Calculated properties

## VTaSnS₆ in #149
r2SCAN results
remark: another spin order may be lower
net magnetic moment: 1.68 μB per formula unit